crystal	symmetry	theory	result
BaOSb₂Sc₂	P4/mmm	r2SCAN+rVV10	mean Bader charge (Ba) 1.35 e; mean Bader charge (Sc) 1.67 e; mean Bader charge (Sb) -1.62 e; mean Bader charge (O) -1.45 e
NiS₂Se₄V₂	C2/m	r2SCAN+rVV10	mean Bader charge (Ni) 0.42 e; mean Bader charge (V) 1.44 e; mean Bader charge (Se) -0.49 e; mean Bader charge (S) -0.68 e